Crystal & Symmetry & Functional & Result \\
\hline
Ba6Cr3O14 & P3 & SevenNet-l3i5 (machine-learned potential) & volume of the unit cell 420.4 Å³; number of atoms in the cell 23; volume per atom 18.28 Å³ \\
KGaPH & #156 & PET-MAD-S 1.6 (machine-learned potential) & volume of the conventional unit cell 79.05 Å³; number of atoms in the cell 4; volume per atom 19.76 Å³ \\
SnMgSeTe & #156 & PBE & conventional cell volume 138.3 Å³; number of atoms in the cell 4; volume per atom 34.57 Å³ \\
KCaO6(O2) & #120 & r²SCAN & unit cell volume (40 atoms) 686.0 Å³ \\